## SrHgGeSe4 [Ama2]
r2SCAN+rVV10 results
specific heat c_v at 298 K: 0.247 J/g·K

## Rb2Cr2O7 [C2/c]
r2SCAN results
specific heat c_v at 298 K: 0.532 J/g·K

## Li2SnTeO6 [Pnn2]
r2SCAN results
specific heat c_v at 298 K: 0.512 J/g·K

## lanthanum beryllium indium sulfide La₃BeInS₇ [#173]
r2SCAN results
specific heat c_v at 298 K: 0.356 J/g·K

## KAuF₄ (potassium tetrafluoroaurate) [#140]
r2SCAN results
specific heat c_v at 298 K: 0.412 J/g·K

## C₆H₈KN₅O₂ [#15]
r2SCAN+rVV10 results
specific heat c_v at 298 K: 1.03 J/g·K

## TlAg2AsS4 [I222]
r2SCAN results
specific heat c_v at 298 K: 0.298 J/g·K

## moganite (SiO2) [C2/c]
r2SCAN results
specific heat c_v at 298 K: 0.731 J/g·K

## strontium calcium sulfide SrCa₂S₃ [#164]
r2SCAN results
specific heat c_v at 298 K: 0.527 J/g·K

## holmium hafnium sulfide Ho₂HfS₅ [#62]
r2SCAN results
specific heat c_v at 298 K: 0.273 J/g·K

## cesium gold oxide CsAuO [#139]
r2SCAN+rVV10 results
specific heat c_v at 298 K: 0.193 J/g·K

## Sr₃Li₄Ge₂N₆ [#12]
r2SCAN results
specific heat c_v at 298 K: 0.554 J/g·K

## NaSrP3O9 [P-1]
r2SCAN results
specific heat c_v at 298 K: 0.656 J/g·K